Task: estimate the GGA-PBE result for Zr2FeCo3 (#194).
Answer: total magnetic moment per atom 0.00 μB/atom